* CuGePS (R3m): HSE06+D3 net magnetic moment μ 0.00 μB/atom
* HfCu2RbCl8 (P-1): r2SCAN+U+rVV10 net magnetic moment μ 0.00 μB/atom
* V3(PO4)2 (P4332): r2SCAN+U net magnetic moment μ 0.00 μB/atom
* Al5Cu2Y (Immm): DFT (r2SCAN) net magnetic moment μ 0.00 μB/atom
* Ga2AgMn (P4/mmm): DFT-PBEsol net magnetic moment μ 0.54 μB/atom
* Sc2Co2Si (Immm): DFT (r2SCAN) net magnetic moment μ 0.19 μB/atom
* Be16BC7 (R3m): DFT (r2SCAN) net magnetic moment μ 0.00 μB/atom
* Ni3S4 (C2/m): DFT (r2SCAN) net magnetic moment μ 0.03 μB/atom